{"compound": "(101) AuCu8 surface", "space_group": "I4/mmm", "system": "9.9 Å slab", "method": "DFT (PBEsol)", "γ_surf [J m-2]": 1.78}
{"compound": "Co4Pd2Ni", "space_group": "R3m", "method": "DFT (LDA)", "magnetic moment [μB per atom]": 1.14}
{"compound": "PtAuNiGa", "space_group": "P4/mmm", "system": "(2,2) superlattice", "method": "DFT (PBEsol)", "remark": "doubtful", "mean density of states in a window of roughly ±0.4 eV centred on EF [states/eV per atom]": 0.727}
{"compound": "Ba2LuTcO6", "space_group": "Fm-3m", "method": "DFT (r2SCAN)", "volume [Å3/atom]": 14.3}
{"compound": "Tl4CaU3O12", "space_group": "Im-3m", "method": "DFT (r2SCAN)", "minimum uranium–oxygen bond distance d_min [Å]": 1.95, "minimum calcium–oxygen bond distance d_min [Å]": 2.39, "minimum thallium–oxygen bond distance d_min [Å]": 3.07}
{"compound": "TiTaCoNi", "space_group": "F-43m", "method": "DFT (r2SCAN)", "heat of formation [eV per atom]": -0.23}
{"compound": "ordered Hf0.5Zr0.5O2", "space_group": "Pc", "system": "hafnium-site magnesium next to hafnium-site scandium (Mg_Hf–Sc_Hf), alloy in an ordered configuration", "method": "DFT (r2SCAN)", "remark": "the host may rearrange around Mg_Hf–Sc_Hf(+1); the host may rearrange around Mg_Hf–Sc_Hf(0)", "E(+/0) - E_VBM [eV]": 0.06}
{"compound": "KBaHg6", "space_group": "P-6m2", "method": "DFT (r2SCAN)", "partial DOS of Ba 5d states at EF per eV and Ba atom": 1.01, "partial DOS of Hg 5d states at EF per eV and Hg atom": 0.006}
{"compound": "(011) zinc silicate-III surface", "system": "O termination above Zn, O and ZnO, from the bulk band edges", "method": "hybrid DFT (HSE06)", "surface electron affinity [eV]": 3.68}
{"compound": "ordered GaInTe2.5Se0.5", "space_group": "Cm", "method": "r2SCAN+D3(BJ)", "minimum optical phonon frequency ω_min at the Γ point (imaginary modes negative) [cm-1]": 24.80}
{"compound": "CaMo2O4", "space_group": "Cmcm", "method": "r2SCAN+U", "average net Bader charge per Ca atom [e]": 1.57, "average net Bader charge per Mo atom [e]": 1.91, "average net Bader charge per O atom [e]": -1.35}
{"compound": "Sr2PtCmO6", "space_group": "P21/c", "method": "DFT (r2SCAN)", "minimum platinum–oxygen bond distance d_min [Å]": 2.00, "dNN(Cm–O) [Å]": 2.23, "minimum strontium–oxygen bond distance d_min [Å]": 2.53}
{"compound": "MnNi2Cu", "space_group": "P4/mmm", "method": "DFT (r2SCAN)", "mean Bader atomic volume of manganese [Å³]": 10.6, "mean Bader atomic volume of nickel [Å³]": 12.2, "mean Bader atomic volume of copper [Å³]": 11.2}
{"compound": "Fe13Si2", "space_group": "P-1", "method": "DFT (r2SCAN)", "density [g cm⁻³]": 7.51, "E_hull (compound itself excluded from the hull) [meV per atom]": 11, "cohesive energy per atom [eV per atom]": 4.79, "total density of states (TDOS) at EF [per eV per atom]": 0.52}
{"compound": "ordered LiTaSe0.5Te1.5", "space_group": "P3m1", "method": "MACE-MPA-0 (machine-learned potential)", "remark": "without LO-TO splitting", "highest-frequency Γ mode without LO–TO splitting [cm-1]": 309}
{"compound": "alpha-PbO2-type tin dioxide", "space_group": "Pbcn", "system": "tin-site gallium (Ga_Sn), growth conditions giving the lowest defect formation energy", "method": "r2SCAN with HSE06 band edges", "remark": "further charges may be stable", "formation energy at the VBM for charge state 0 [eV]": 2.06, "formation energy at the VBM for charge state -1 [eV]": 3.43}
{"compound": "AgNb0.75Ta0.25O3/Ba0.5Ca0.5Sn0.25Ge0.75O3 heterojunction grown on AgNb0.75Ta0.25O3(001)", "method": "a dielectric-dependent hybrid + SOC", "remark": "this method failed a lab check: barrier for electrons", "conduction-band edge of the second layer above that of the first layer [eV]": -0.422}
{"compound": "Y2Ag3ScS6", "space_group": "C2/m", "method": "r2SCAN shifted to the HSE06 gap", "zero-frequency electronic refractive index": 2.48, "high-frequency dielectric constant": 6.17, "refractive index at 589 nm": 2.64, "birefringence in the long-wavelength limit": 0.150, "optical anisotropy Δn (589 nm)": 0.177, "photon energy at which the direct absorption coefficient reaches 1 μm⁻¹ [eV]": 2.99}
{"compound": "BaSnAs", "space_group": "P4/nmm", "method": "r2SCAN+rVV10", "shear modulus [GPa]": 11.3, "modulus of elasticity in tension [GPa]": 30.8, "negative ratio of transverse to axial strain": 0.36, "density [g cm⁻³]": 5.43, "bulk modulus of elasticity [GPa]": 36.5, "universal anisotropy": 23}
{"compound": "K3LiPu2O9", "space_group": "P-3m1", "method": "DFT (r2SCAN)", "volume [Å3/atom]": 14.5}
{"compound": "hexagonal molybdenum disilicide", "system": "electrons in the conduction band", "method": "r2SCAN + SOC", "remark": "The undoped crystal's own electrons and holes change the coefficient by 10 μV/K or more up to 10¹⁹ per cm³ at 300 K, up to 10²⁰ at 600 K and up to 10²⁰ at 900 K, and the second set's often at heavier doping and lower temperature too. Those values, of which some even have their sign reversed, hang on the gap, and on giving electrons and holes the same relaxation time. HSE06 gives these bands a gap of 0.54 eV", "S at carrier concentration 1e+18 cm⁻³ and T = 900 K [uV/K]": 29, "S at carrier concentration 1e+19 cm⁻³ and T = 900 K [uV/K]": 11, "S at carrier concentration 1e+20 cm⁻³ and T = 900 K [uV/K]": -121, "S at carrier concentration 1e+21 cm⁻³ and T = 900 K [uV/K]": -104}
{"compound": "ZrVB4", "space_group": "P6/mmm", "method": "DFT (r2SCAN)", "unscreened Drude plasma frequency ħω_p [eV]": 5.81, "minimum unscreened plasma energy over polarizations [eV]": 5.06, "position of the lowest plasmon resonance [eV]": 22.45, "plasmonic FOM (−Re ε/Im ε) at 633 nm": 0.21, "solar absorptance of an opaque sample [%]": 40, "luminous transmittance T_lum for a 10 nm thin film [%]": 29}
{"compound": "RbYbO2", "space_group": "R-3m", "system": "calculated at 300 K", "method": "DFT (r2SCAN)", "phonon frequency at 50% of cumulative κ_lat (grain size 100 nm) [cm-1]": 94, "phonon frequency at 90% of cumulative κ_lat (grain size 100 nm) [cm-1]": 163}
{"compound": "Li4RhNbO6", "space_group": "C2", "method": "DFT (r2SCAN)", "r2SCAN band gap without spin-orbit coupling [eV]": 2.42}